Simulation summary

Cs4B6Sb11 (R3)
functional: DFT (r2SCAN)
phonon mean free path at 50% cumulative lattice thermal conductivity at 300 K (BTE, r2SCAN): 20.6 nm
fractional four-phonon contribution to the inverse lifetime of heat-carrying phonons at 300 K from Boltzmann transport theory at the r2SCAN level: 8.0 %

Mg2NiTa2O8 (C2/c)
functional: DFT (r2SCAN)
phonon mean free path at 50% cumulative lattice thermal conductivity at 300 K (BTE, r2SCAN): 38.9 nm
fractional four-phonon contribution to the inverse lifetime of heat-carrying phonons at 300 K from Boltzmann transport theory at the r2SCAN level: 4.7 %
fraction of bulk lattice thermal conductivity retained at a grain size of 50 nm at 300 K (r2SCAN): 57.8 %